First-principles data

delta-WO3, missing W atom, 2i site at (0.25, 0.53, 0.72) / r²SCAN with HSE06 band edges (remark: further charges may be stable) / ZPL energy for hole capture by the -2 charge state 1.61 eV / classical nonradiative hole-trapping barrier (defect charge -2 before capture) 0.11 eV